r²SCAN run on Pd2MnZn2O8 in C2/m finished: V/N = 10.9 Å^3/atom